PBEsol+DMFT run on orthorhombic CoZrGe (Pnma) finished: electronic specific-heat coefficient γ = 6.429 mJ/(mol K²)
r2SCAN+rVV10 run on Lu2CdSe4 (Fd-3m) finished: Cv(50 K) = 72.8 J/(mol K), Cv(100 K) = 130.9 J/(mol K), Cv(200 K) = 161.7 J/(mol K), Cv(298 K) = 168.7 J/(mol K), Cv(600 K) = 172.9 J/(mol K), Cv(1000 K) = 174.3 J/(mol K)
r2SCAN meta-GGA run on Pt2SbS4 (I41/a) finished: energy above the convex hull = 61 meV/atom, cohesive energy per atom = 4.05 eV per atom, density of states at the Fermi level = 0.32 per eV per atom, bare electronic specific heat coefficient γ = 5.32 mJ/(mol K²), ρ_calc = 7.90 g/cc, SOC-corrected formation energy = -0.364 eV per atom
r2SCAN meta-GGA run on tetragonal AuPd9Sb2 (P4/mmm) finished: energy above the convex hull = 18 meV/atom, cohesive energy per atom = 4.09 eV per atom, density of states at the Fermi level = 0.46 per eV per atom, bare electronic specific heat coefficient γ = 13.0 mJ/(mol K²), ρ_calc = 12.1 g/cc, SOC-corrected formation energy = -0.298 eV per atom
r2SCAN meta-GGA run on orthorhombic Ta2P (Pnnm) finished: energy above the convex hull = 0.0 meV/atom, cohesive energy per atom = 7.25 eV per atom, density of states at the Fermi level = 0.39 per eV per atom, bare electronic specific heat coefficient γ = 2.73 mJ/(mol K²), ρ_calc = 13.76 g/cc, SOC-corrected formation energy = -0.823 eV per atom
r2SCAN meta-GGA run on Sc6FeAs2 (P-62m) finished: energy above the convex hull = 23 meV/atom, cohesive energy per atom = 4.58 eV per atom, density of states at the Fermi level = 0.77 per eV per atom, bare electronic specific heat coefficient γ = 16.38 mJ/(mol K²), ρ_calc = 4.39 g/cc
PBEsol+DMFT run on (100) monoclinic PdCoAs6 surface (C2/m), slab thickness = 8.4 Å finished: electronic specific-heat coefficient γ = 4.928 mJ/(mol K²)
r2SCAN+rVV10 run on amorphous GeSeS (atomic ratio Ge:Se:S = 49:14:37) (remark: a learned potential made the glass) finished: S_vib(300 K) = 4.22 k_B per atom, E_ZPE = 33.5 meV/atom
PBEsol+DMFT run on AlB2-type TiB2 finished: electronic specific-heat coefficient γ = 1.071 mJ/(mol K²); vs experimental value: Sommerfeld coefficient = 1.401 mJ/(mol K²)
r2SCAN+rVV10 run on trigonal Bi4PbTe7 (P-3m1) finished: Cv(50 K) = 193 J/(mol K), Cv(100 K) = 265 J/(mol K), Cv(200 K) = 290 J/(mol K), Cv(298 K) = 295 J/(mol K), Cv(600 K) = 299 J/(mol K), Cv(1000 K) = 299 J/(mol K)
r2SCAN meta-GGA run on La6Rh3Pt (P21/m) finished: energy above the convex hull = 17 meV/atom, cohesive energy per atom = 5.33 eV per atom, density of states at the Fermi level = 0.72 per eV per atom, bare electronic specific heat coefficient γ = 17.0 mJ/(mol K²), ρ_calc = 7.67 g/cc, SOC-corrected formation energy = -0.764 eV per atom
PBEsol+DMFT run on monoclinic Ni4PtCo3 (Cm) finished: electronic specific-heat coefficient γ = 152.56 mJ/(mol K²)
r2SCAN meta-GGA run on tetragonal RuMgLa2C (P4/mmm) finished: energy above the convex hull = 74 meV/atom, cohesive energy per atom = 4.92 eV per atom, density of states at the Fermi level = 0.52 per eV per atom, bare electronic specific heat coefficient γ = 6.10 mJ/(mol K²), ρ_calc = 5.97 g/cc
r2SCAN with the coupling to phonons run on LaIrSi3 (I4mm) finished: Sommerfeld constant γ from r2SCAN = 5.18 mJ/(mol K²); vs experimental value: Sommerfeld coefficient = 4.6 mJ/(mol K²) (normal state, heat capacity)
r2SCAN meta-GGA run on triclinic SrRh2P4O14 (P-1) finished: Cv(50 K) = 48 J/(mol K), Cv(100 K) = 128 J/(mol K), Cv(200 K) = 254 J/(mol K), Cv(298 K) = 334 J/(mol K), Cv(600 K) = 449 J/(mol K), Cv(1000 K) = 494 J/(mol K)
PBEsol+DMFT run on cubic FeMnSi2 (Fm-3m) finished: electronic specific-heat coefficient γ = 10.212 mJ/(mol K²)
PBEsol+DMFT run on tetragonal ZnNiY2 (P4/mmm) finished: electronic specific-heat coefficient γ = 5.708 mJ/(mol K²)
r2SCAN+rVV10 run on Th7Te12 (P-6) finished: energy above the convex hull = 0.0 meV/atom, cohesive energy per atom = 5.38 eV per atom, density of states at the Fermi level = 0.28 per eV per atom, bare electronic specific heat coefficient γ = 12.3 mJ/(mol K²), ρ_calc = 8.86 g/cc, SOC-corrected formation energy = -1.452 eV per atom
PBEsol+DMFT run on Hf2RhGa (P4/mmm) finished: electronic specific-heat coefficient γ = 7.952 mJ/(mol K²)
r2SCAN+rVV10 run on CrTeS4 (P2/m) finished: Cv(50 K) = 25.2 J/(mol K), Cv(100 K) = 72.0 J/(mol K), Cv(200 K) = 120.0 J/(mol K), Cv(298 K) = 135.0 J/(mol K), Cv(600 K) = 145.8 J/(mol K), Cv(1000 K) = 148.2 J/(mol K)
r2SCAN meta-GGA run on monoclinic CrTiB (C2/m) finished: energy above the convex hull = 107 meV/atom, cohesive energy per atom = 5.28 eV per atom, density of states at the Fermi level = 0.56 per eV per atom, bare electronic specific heat coefficient γ = 3.99 mJ/(mol K²), ρ_calc = 5.63 g/cc
r2SCAN meta-GGA run on a-Ti0.3Ta0.23W0.15B0.32 (remark: a learned potential made the glass) finished: density of states at the Fermi level = 0.60 per eV per atom, Sommerfeld constant from the bare density of states = 1.7 ×10⁻⁴ k_B/K per atom
r2SCAN meta-GGA run on tetragonal MoSc2O6 (P42/mnm) finished: vibrational entropy at 50 K = 7.2 J/(mol K), vibrational entropy at 100 K = 32.4 J/(mol K), vibrational entropy at 200 K = 99.0 J/(mol K), vibrational entropy at 298 K = 159.3 J/(mol K), vibrational entropy at 600 K = 293.4 J/(mol K), vibrational entropy at 1000 K = 402.3 J/(mol K)
r2SCAN meta-GGA run on tetragonal IrRhNi (I4mm) finished: energy above the convex hull = 62 meV/atom, cohesive energy per atom = 5.70 eV per atom, density of states at the Fermi level = 1.21 per eV per atom, bare electronic specific heat coefficient γ = 8.55 mJ/(mol K²), ρ_calc = 15.21 g/cc, SOC-corrected formation energy = 0.031 eV per atom
r2SCAN meta-GGA run on tetragonal YSrS2 (P4/mmm) finished: energy above the convex hull = 92 meV/atom, cohesive energy per atom = 5.23 eV per atom, density of states at the Fermi level = 0.29 per eV per atom, bare electronic specific heat coefficient γ = 2.76 mJ/(mol K²), ρ_calc = 4.20 g/cc
r2SCAN+rVV10 run on Na2Cu2Te3 (C2/m) finished: energy above the convex hull = 30 meV/atom, cohesive energy per atom = 3.08 eV per atom, density of states at the Fermi level = 0.36 per eV per atom, bare electronic specific heat coefficient γ = 6.02 mJ/(mol K²), ρ_calc = 5.30 g/cc, SOC-corrected formation energy = -0.499 eV per atom
r2SCAN meta-GGA run on monoclinic PtPd6Mn2 (C2/m) finished: energy above the convex hull = 12 meV/atom, cohesive energy per atom = 4.42 eV per atom, density of states at the Fermi level = 0.84 per eV per atom, bare electronic specific heat coefficient γ = 17.82 mJ/(mol K²), ρ_calc = 11.69 g/cc, SOC-corrected formation energy = -0.336 eV per atom
r2SCAN meta-GGA run on La2Pd6BAs (R-3m) finished: energy above the convex hull = 48 meV/atom, cohesive energy per atom = 4.95 eV per atom, density of states at the Fermi level = 0.30 per eV per atom, bare electronic specific heat coefficient γ = 7.2 mJ/(mol K²), ρ_calc = 9.01 g/cc
r2SCAN meta-GGA run on orthorhombic CoFeB (Pmma) finished: energy above the convex hull = 18 meV/atom, cohesive energy per atom = 5.43 eV per atom, density of states at the Fermi level = 0.48 per eV per atom, bare electronic specific heat coefficient γ = 3.36 mJ/(mol K²), ρ_calc = 7.68 g/cc
PBEsol+DMFT run on MoNi2 (Cmcm), (001) surface, 4.2 Å film finished: electronic specific-heat coefficient γ = 8.982 mJ/(mol K²)
r2SCAN meta-GGA run on Sc2InGe2 (P4/mbm) finished: energy above the convex hull = 70 meV/atom, cohesive energy per atom = 4.29 eV per atom, density of states at the Fermi level = 0.53 per eV per atom, bare electronic specific heat coefficient γ = 6.30 mJ/(mol K²), ρ_calc = 5.88 g/cc
r2SCAN+rVV10 run on tetragonal ordered CdSe0.5S0.5 (P-4m2) finished: vibrational entropy at 50 K = 15.4 J/(mol K), vibrational entropy at 100 K = 33.8 J/(mol K), vibrational entropy at 200 K = 61.2 J/(mol K), vibrational entropy at 298 K = 79.6 J/(mol K), vibrational entropy at 600 K = 113.4 J/(mol K), vibrational entropy at 1000 K = 138.6 J/(mol K)